First-principles data

Formula, Symmetry, Functional, Result
triclinic C₉H₆FNO₃S, P1̄, r2SCAN+D3(BJ), unit cell volume 438.0 Å³; number of formula units Z 2; volume per atom 10.43 Å³
CdHg2Zn3S6, Cm, r²SCAN, unit cell volume (24 atoms) 541.4 Å³
Ti3PbC2, P63/mmc, r²SCAN, cell volume V 164.3 Å³; number of atoms in the cell 12; volume per atom 13.69 Å³
monoclinic GeSiO₄, Cc, MACE-MPA-0 (machine-learned potential), unit-cell volume 394.1 Å³; number of formula units Z 4; volume per atom 16.42 Å³